Simulation summary

## PuI3 (R-3)
r2SCAN+rVV10 results
volume of the unit cell (hexagonal axes): 1067 Å³
number of formula units Z: 6

## TiVSi4 (Amm2)
LDA results
volume of the conventional unit cell (Z = 2): 156.7 Å³

## Li3Pd2CuH9 (P-3m1)
r2SCAN results
volume of the unit cell (Z = 1): 121.6 Å³

## Ti2WHf2N5 (Imm2)
PBE results
unit cell volume: 212.7 Å³
number of atoms in the cell: 20

## Al7Ni3Pt2Ir2 (P4/mmm)
HSE06 results
unit-cell volume (14 atoms): 181.7 Å³

## Fr2MoOCl5 (I4mm)
HISS results
cell volume V: 581.1 Å³
number of atoms in the cell: 18

## Sn3GaTi5 (P6_3/mcm)
r2SCAN results
unit-cell volume (18 atoms): 325.3 Å³

## Ti4Si5Ge3 (Cm)
PET-OMat-S (machine-learned potential) results
unit cell volume: 362.9 Å³
number of formula units Z: 2

## CuGeAsTe (R3m)
vdW-DF3-opt2 results
volume of the unit cell (hexagonal axes): 299.7 Å³
number of atoms in the cell: 12

## germanium diselenide (Pbcn)
r2SCAN results
cell volume V: 294.2 Å³
number of atoms in the cell: 12

## potassium nitrate (Pccn)
PBE results
cell volume V: 308.0 Å³
number of atoms in the cell: 20

## Nb6Pd7 (R-3m)
PET-OMat-S (machine-learned potential) results
unit cell volume (hexagonal axes): 652.8 Å³
number of atoms in the cell: 39

## pyrochlore V2Lu2O7 (Fd-3m)
r2SCAN+U results
cell volume (Z = 8): 971.5 Å³

## ZnLiSbO4 (I-4)
r2SCAN+rVV10 results
unit cell volume: 187.9 Å³
number of atoms in the cell: 14

## Pd6Sr2Si (R-3m)
r2SCAN results
cell volume (hexagonal axes, 27 atoms): 501.1 Å³

## MoW3Se8 (Pmm2)
GFN1-xTB (tight binding) results
cell volume: 228.5 Å³
number of atoms in the cell: 12

## malayaite (SnCaSiO5)
r2SCAN+rVV10 results
volume of the conventional unit cell: 387.8 Å³
number of atoms in the cell: 32

## Cd2Cu2Ba2S5 (C2/m)
HSE06 results
cell volume V: 514.5 Å³
number of atoms in the cell: 22

## Cu3Ni3Zr2 (R32)
PBEsol results
unit-cell volume (hexagonal axes): 322.5 Å³
number of atoms in the cell: 24
volume per atom: 13.44 Å³

## NbTiN2 (I4_1/amd)
PET-OMat-S (machine-learned potential) results
cell volume V (16 atoms): 165.7 Å³
volume per atom: 10.36 Å³

## PbSiP2 (I-42d)
PET-OMAD-S (machine-learned potential) results
conventional cell volume (Z = 4): 352.8 Å³
volume per atom: 22.05 Å³

## Zn2Pd6B (Fm-3m)
r2SCAN results
cell volume: 505.4 Å³
number of atoms in the cell: 36

## GaCoRuZr (F-43m)
PBEsol results
cell volume: 227.9 Å³
number of formula units Z: 4

## In2Al3Bi5 (R3m)
PW91 results
cell volume V (hexagonal axes): 1085 Å³
number of atoms in the cell: 30

## CdTl4I6 (P4/mnc)
r2SCAN+rVV10 results
volume of the unit cell: 804.1 Å³
number of formula units Z: 2

## CuLi3O3 (P4_2/mnm)
r2SCAN+rVV10 results
unit cell volume (Z = 4): 264.3 Å³

## Ga5RuLa (P4/mmm)
r2SCAN results
cell volume (Z = 1): 136.6 Å³
volume per atom: 19.51 Å³

## tungsten trisulphide (Pm-3m)
PET-OMAD-S (machine-learned potential) results
unit-cell volume (4 atoms): 99.91 Å³

## Cs2(NO3)F (Cm)
r2SCAN results
volume of the conventional unit cell: 311.4 Å³
number of atoms in the cell: 14
volume per atom: 22.24 Å³

## Mo4Nb3Sr3Se14F3 (P-6)
r2SCAN results
cell volume V: 622.6 Å³
number of formula units Z: 1

## zinc-blende aluminum arsenide
r2SCAN results
volume of the conventional unit cell (Z = 4): 183.6 Å³

## EuBe2B2O6 (P-1)
r2SCAN results
volume of the unit cell: 113.0 Å³
number of atoms in the cell: 11